At the r²SCAN+rVV10 level, C<sub>19</sub>H<sub>15</sub>N<sub>3</sub>O (P-1, No. 2) shows a m<sub>e</sub>* of 3.40 m_0. According to r2SCAN, Sb3Cl14Br (I4/m) (on the lattice of P3Cl14Br) has a m<sub>e</sub>* of 0.33 m_0. At the mBEEF level, NaMgRhH<sub>6</sub> (F-43m, No. 216) shows a m<sub>e</sub>* of 0.53 m_0. According to r²SCAN+rVV10, Cs<sub>4</sub>PbO<sub>4</sub> (P2<sub>1</sub>/c, No. 14) has a m<sub>e</sub>* of 0.55 m_0. According to r²SCAN+rVV10, GeAs2Se4 (R-3m) has a m<sub>e</sub>* of 0.17 m_0. At the r²SCAN+rVV10 level, CsKGeSeS<sub>2</sub> (C2/m, No. 12) shows a m<sub>e</sub>* of 1.20 m_0. According to r²SCAN+rVV10, Si2H2Cl4 (P21/c) (+1.5% uniaxial strain along [001], other dimensions held) (remark: doubtful) has a m<sub>e</sub>* of 1.83 m_0. According to r2SCAN, SrBePF (P4/nmm) has a m<sub>e</sub>* of 0.58 m_0.